{"compound": "Hg₂MnF₈", "space_group": "C2/m, No. 12", "method": "r2SCAN+U shifted to the HSE06 gap", "refractive index n (λ → ∞)": 1.78, "electronic part of the relative permittivity (εel)": 3.19, "refractive index n (λ = 589 nm)": 1.83, "double refraction at long wavelengths": 0.101, "birefringence at 589 nm": 0.116, "νd": 23}
{"compound": "Ca2FeTa2O8", "space_group": "C2/c", "method": "r2SCAN+U shifted to the HSE06 gap", "refractive index n (λ → ∞)": 2.04, "electronic part of the relative permittivity (εel)": 4.14, "refractive index n (λ = 589 nm)": 2.08, "double refraction at long wavelengths": 0.057, "birefringence at 589 nm": 0.059, "νd": 30}